crystal  symmetry  case  theory  remark  result
tetragonal ordered Hf0.5Zr0.5Al3  I4mm, No. 107  -  r²SCAN  -  imaginary dielectric function ε2 (interband only) at 3 eV 17; imaginary dielectric function ε2 (interband only) at 5 eV 13
cubic AmMnSrRaO6  F-43m, No. 216  -  r²SCAN+U shifted to the HSE06 gap  -  linear absorption coefficient (direct transitions, 589 nm) 0.00 per μm; maximum theoretical PV efficiency for a 0.5-micrometer-thick absorber (direct absorption only) 7.3 %
orthorhombic intermetallic Y6AgAu5  Cmmm, No. 65  -  r²SCAN  -  wavelength at the reflectance minimum 400 nm; dip reflectivity R_dip 29 %
rhombohedral BaSrRu2O8 (barium strontium ruthenium oxide)  R-3, No. 148  -  r²SCAN and HSE06  -  electronic contribution to the dielectric constant 3.44; refractive index 1.86; birefringence magnitude 0.081; sub-bandgap reflectance 0.090; electronic polarizability αe 20.9 Å³ per formula unit; wavenumber of the highest-lying longitudinal polar phonon 845 cm^-1
tetragonal Ag2MnF6 (silver manganese fluoride)  P4_2/mnm, No. 136  -  r²SCAN+U  -  TC 12 K; mean-field transition temperature TMF 17 K; Weiss temperature 17 K; bandwidth of the spin-wave dispersion 5.5 meV; spin wave stiffness D 11 meV Å²; Aex 0.10 pJ/m
tetragonal CuCsGeS4  P4_2/mnm, No. 136  (113)-oriented surface  r²SCAN  may be polar  surface energy 0.23 J/m2
Sc4Pt3Ge  R-3m  -  r²SCAN  -  incompressibility 133 GPa
triclinic Sc2Ge2O7  P-1, No. 2  -  r²SCAN  -  net spin moment 0.00 μ_B/atom